First-principles data

AgF6GaIn2 (P-3m1) / DFT-r2SCAN / electron band mass 0.59 m_0
CuHfS4Sc (Imma), valence-band holes / r²SCAN + SOC (remark: The undoped crystal's own electrons and holes change the coefficient by 10 μV/K or more up to 10¹⁸ per cm³ at 300 K, up to 10¹⁹ at 600 K and up to 10²⁰ at 900 K, and the second set's often at heavier doping and lower temperature too. Those values, of which some even have their sign reversed, hang on the gap, and on giving electrons and holes the same relaxation time. r2SCAN usually makes a gap too narrow. HSE06 gives these bands a gap of 0.89 eV) / max. power factor/τ (T = 300 K) 11 ×10¹⁰ W/(m K² s) / max. power factor/τ (T = 600 K) 30 ×10¹⁰ W/(m K² s) / max. power factor/τ (T = 900 K) 46 ×10¹⁰ W/(m K² s)
NaCl-type indium(II) telluride, As_{In}, 1 of 27 replaced / rMS-RPBEl / near-Fermi-level density of states (DOS, window half-width ≈ 0.4 eV) 0.473 states/eV per atom
AsHSr (P2_1/m) / rSCAN / hole effective mass m_h* harmonically averaged over directions 0.285 m_0